intermetallic La4Fe2Sn5 (space group P-1)
functional: r²SCAN
net magnetic moment: 0.00 μB per formula unit

AgMg23Cd7InO32 (space group Cm)
functional: r2SCANh
total magnetic moment per formula unit: 0.00 μB

GeTeCl2 (space group P21/m)
functional: r2SCAN+rVV10
net magnetic moment: 0.00 μB/formula unit

iron cobalt gold nitride Fe2CoAuN (space group P4/mmm)
functional: PBEsol
total magnetic moment: 6.01 μB per formula unit

intermetallic Sc6Hf2Zr (space group Amm2)
functional: PBEsol
magnetic moment per formula unit: 0.00 μB

lutetium bismuth oxide LuBi3O6 (space group R-3)
functional: HSE06
total magnetic moment per formula unit: 0.00 μB

copper niobium vanadium oxide CuNbVO6 (space group P1)
functional: DD-RSH-CAM
remark: another spin order may be lower
total spin moment: 1.00 μB per formula unit

intermetallic NbPd7 (space group C2/m)
functional: r²SCAN
magnetic moment: 0.00 μB per formula unit